Calculated properties

compound	symmetry	theory	result
Ta4W3	R-3m	r²SCAN	average Bader volume of Ta 15.6 Å^3; average Bader volume of W 18.7 Å^3
silver nickel fluoride Ag$_{5}$Ni$_{2}$F$_{12}$	C2/m, No. 12	r2SCAN+U	average Bader volume of Ag 17.2 Å^3; average Bader volume of Ni 8.6 Å^3; average Bader volume of F 13.3 Å^3
sodium protactinium neptunium sulfide Na$_{3}$PaNp$_{2}$S$_{6}$	C2/m, No. 12	r²SCAN	average Bader volume of Na 9.4 Å^3; average Bader volume of Pa 20.9 Å^3; average Bader volume of Np 21.4 Å^3; average Bader volume of S 32.1 Å^3
Nb9MoO25	C2	r2SCAN+U	average Bader volume of Nb 9.5 Å^3; average Bader volume of Mo 10.3 Å^3; average Bader volume of O 15.1 Å^3